Computed values

| formula | space group | functional | result |
|---|---|---|---|
| La2PtGa3 | Imm2 | DFT-PBEsol | conventional cell volume 273.7 Å³; number of formula units Z 2 |
| Sr2PdAg3Ga4 | P-4m2, tetragonal | DFT-PBEsol | conventional cell volume (10 atoms) 207.4 Å³; volume per atom 20.74 Å³ |
| ScSeBr | Pmmn | r²SCAN+rVV10 | conventional cell volume (Z = 2) 160.0 Å³ |
| YThS2 | R-3m | DFT-PBEsol | conventional cell volume (hexagonal axes, 12 atoms) 257.0 Å³ |